- PmScSiO5 (C2/c): r2SCAN meta-GGA density 5.04 g/cm³, energy above competing phases 40 meV/atom
- Ba2SnTe2F2 (P-4m2): r²SCAN+rVV10 density 5.34 g/cm³
- MoO2 (I4/m): r2SCAN meta-GGA density 5.67 g/cm³, energy above competing phases 97 meV/atom, cohesive energy 5.78 eV/atom [lab value: MoO2 (P21/c): cohesive energy 6 eV per atom (heat of atomization of crystalline solid); MoO2 (distorted rutile, P21/c): density 6.47 g/cm³]
- MgSc6B8N3 (P-3m1): r2SCAN meta-GGA density 3.74 g/cm³, energy above competing phases 23 meV/atom, cohesive energy 6.17 eV/atom, states at Fermi level 0.16 per eV per atom
- Sc2In2Ta2N3 (P-3m1): r2SCAN meta-GGA density 9.37 g/cm³, cohesive energy 6.05 eV/atom, states at Fermi level 0.236 per eV per atom
- Cr2VAl2N5 (R3m): DFT (PBEsol) (remark: doubtful) density 5.440 g/cm³, mean distance to the nearest neighbour 2.005 Å, lattice constant a 2.907 Å, lattice constant c 34.90 Å, mean distance from the Al site to its 6 nearest neighbours 2.029 Å
- Nb2BAs (P63/mmc): r2SCAN meta-GGA density 7.57 g/cm³, energy above competing phases 22 meV/atom, states at Fermi level 0.29 per eV per atom
- a-Si-Ge-B-La-O (cation ratio Si:Ge:B:La = 65:15:11:9): r²SCAN+rVV10 (remark: a learned potential made the glass) density 2.828 g/cm³, Young's modulus 54.773 GPa, mean coordination of the cations 4.111, mean bond length 1.747 Å, formation energy -2.796 eV/atom
- amorphous germanium-tellurium-sulfur (8 at.% Ge, 27 at.% Te and 65 at.% S): r²SCAN+rVV10 (remark: a learned potential made the glass) density 3.44 g/cm³
- BiSbTe3 (R3m): r²SCAN+rVV10 density 6.98 g/cm³, energy above competing phases 2 meV/atom, cohesive energy 2.77 eV/atom
- Ba4SnS5 (I4): r²SCAN+rVV10 density 4.39 g/cm³, energy above competing phases 41 meV/atom, cohesive energy 4.82 eV/atom
- KBiO2 (C2/c): r2SCAN meta-GGA density 6.09 g/cm³, energy above competing phases -42 meV/atom, cohesive energy 3.68 eV/atom
- Fe3MnLi4O8 (C2/m): r²SCAN+U density 4.29 g/cm³, energy above competing phases 33 meV/atom
- AuHfGeAs (P4/nmm): r2SCAN meta-GGA density 11.83 g/cm³, energy above competing phases 170 meV/atom, cohesive energy 4.55 eV/atom, states at Fermi level 0.17 per eV per atom
- a-Zr-Bi-Ti-O (cation ratio Zr:Bi:Ti = 51:30:19): r²SCAN+rVV10 (remark: a learned potential made the glass) density 6.29 g/cm³
- MoTa2C2 (R3m): r2SCAN meta-GGA density 12.99 g/cm³, energy above competing phases 65 meV/atom, cohesive energy 7.85 eV/atom, states at Fermi level 0.49 per eV per atom
- FeMn3B2 (Fmm2): r2SCAN meta-GGA density 6.97 g/cm³, energy above competing phases 101 meV/atom, cohesive energy 4.67 eV/atom, states at Fermi level 0.49 per eV per atom
- ZnPd5Zr (P4/mmm): r2SCAN meta-GGA density 10.12 g/cm³, mean distance to the nearest neighbour 2.608 Å, lattice constant a 4.040 Å, lattice constant c 6.925 Å, mean distance from the Zn site to its 8 nearest neighbours 2.531 Å
- AlSbSi2As8Te6 (R3): r²SCAN+rVV10 density 4.83 g/cm³, energy above competing phases 22 meV/atom, cohesive energy 3.20 eV/atom
- amorphous germanium-antimony-tellurium-selenium (15 at.% Ge, 12 at.% Sb, 26 at.% Te and 47 at.% Se): r²SCAN+rVV10 (remark: a learned potential made the glass) density 4.917 g/cm³, Young's modulus 17.082 GPa, mean coordination 2.473, mean bond length 2.553 Å, formation energy -0.103 eV/atom
- Al5O15P3 (C2): r2SCAN meta-GGA density 2.64 g/cm³, energy above competing phases 52 meV/atom, cohesive energy 5.98 eV/atom
- Ti3TcZn2 (P4/mmm): r2SCAN meta-GGA density 6.78 g/cm³, energy above competing phases 5 meV/atom, cohesive energy 4.26 eV/atom, states at Fermi level 0.55 per eV per atom
- Ga10Hf11 (I4/mmm): r2SCAN meta-GGA density 11.36 g/cm³, energy above competing phases 22 meV/atom, cohesive energy 5.25 eV/atom, states at Fermi level 0.46 per eV per atom
- Y3N (P6322): r2SCAN meta-GGA density 4.90 g/cm³, energy above competing phases 112 meV/atom, cohesive energy 5.15 eV/atom, states at Fermi level 0.49 per eV per atom
- ordered ZnTe0.2Se0.8 (I-4m2): r²SCAN+rVV10 density 5.42 g/cm³, energy above competing phases 14 meV/atom, cohesive energy 2.91 eV/atom
- AlHfVO6 (Pna21): r2SCAN meta-GGA density 6.65 g/cm³, energy above competing phases 28 meV/atom, cohesive energy 6.66 eV/atom
- Zr2MoO6 (P21/c): r2SCAN meta-GGA density 5.58 g/cm³, cohesive energy 6.88 eV/atom, states at Fermi level 0.074 per eV per atom
- Mo2TiIn18O36 (P1): r2SCAN meta-GGA density 6.81 g/cm³, energy above competing phases 70 meV/atom, cohesive energy 4.70 eV/atom
- ordered Sn0.1Si0.9 (P21): r²SCAN+rVV10 density 2.91 g/cm³, energy above competing phases 52 meV/atom, cohesive energy 4.63 eV/atom
- Rb2Te2 (P-62m): r²SCAN+D3 density 3.78 g/cm³, energy above competing phases 25 meV/atom
- η-Zn2Mg: r2SCAN meta-GGA density 5.36 g/cm³, energy above competing phases -21 meV/atom, cohesive energy 1.72 eV/atom, states at Fermi level 0.21 per eV per atom [lab value: Zn2Mg (η', distorted Ni2In (B8_2) type, P21/m): density 4.34 g/cm³ (density from lattice constants, precipitate in Al-Zn-Mg alloy, electron diffraction)]
- kesterite ZnCu2GeSe4: r2SCAN meta-GGA density 5.54 g/cm³, energy above competing phases 3 meV/atom, cohesive energy 3.35 eV/atom [lab value: ZnCu2GeSe4 (tetragonal stannite, I-42m): density 5.5 g/cm³ (observed)]